Computed values

(101̄0) ordered Si₀.₅Sn₀.₅ surface (P3̄m1, trigonal), 14.7-Å-thick slab passivated with hydrogen; DFT (LDA) (remark: doubtful: it includes the strain energy of another functional's geometry); E_surf with the bulk solid and H₂ molecules as reference states 0.184 J/m²
Ge3Si2C (I-4m2), (100) surface, 5.5 Å film, hydrogen-capped; vdW-DF3-opt2 (remark: doubtful: it includes the strain energy of another functional's geometry); E_surf with the bulk solid and H₂ molecules as reference states -0.022 J/m²